{"formula": "Rh2Ga", "sg": "Pnma", "xc": "r²SCAN", "mean Bader basin volume (Rh) [Å³]": 15.3, "mean Bader basin volume (Ga) [Å³]": 10.6}
{"formula": "Sc4Pb2O", "sg": "I4/mmm", "xc": "GGA-PBEsol", "remark": "the magnetic order is undecided", "magnetic moment [μB/atom]": 0.07}
{"formula": "AlLa3S6", "sg": "Cmc2_1, no. 36", "case": "at 600 K", "xc": "r2SCAN+rVV10", "lattice thermal conductivity [W/(m K)]": 1.7, "isotopically pure lattice thermal conductivity [W/(m K)]": 1.7, "lattice thermal conductivity in 100 nm grains [W/(m K)]": 1.2, "lattice thermal diffusivity [mm²/s]": 1.1, "isochoric heat capacity [MJ/(m³ K)]": 1.56, "heat capacity weighted anharmonic linewidth percent of frequency": 3.3}
{"formula": "zinc-blende GeSi", "sg": "F-43m", "case": "Ru on Si's site", "xc": "r2SCAN with HSE06 band edges", "remark": "further charges may be stable", "unpaired electrons (charge 0)": 0.00, "unpaired electrons (charge -1)": 1}
{"formula": "Be2ZnSe3", "sg": "Cc, no. 9", "case": "at 600 K", "xc": "r²SCAN", "cubic forces at classical thermal displacements percent of harmonic": 24, "four phonon percent of heat carrying phonons scattering": 12, "tunnelling percent of conductivity": 2}
{"formula": "CuSn2Sb", "sg": "R-3m", "case": "on the lattice of AuSn2Sb", "xc": "v2-sregTM", "density of states within about 0.2 eV of the Fermi level [states/eV per atom]": 0.517, "mean Fermi velocity [10⁵ m/s]": 8.726}
{"formula": "Cr0.75Ti0.25N", "sg": "Fm-3m, no. 225", "case": "random mixed crystal", "xc": "r²SCAN", "mean nearest neighbour distances (Cr–N) [Å]": 2.08, "mean nearest neighbour distances (Ti–N) [Å]": 2.10}
{"formula": "Fe3CoB4", "sg": "Pm", "xc": "r²SCAN", "largest atomic moment [μB]": 2.12, "magnetisation [T]": 0.00, "size of the spin polarisation at Fermi level [%]": 0.00, "lead of parallel spins over the best other order [meV per magnetic atom]": -44}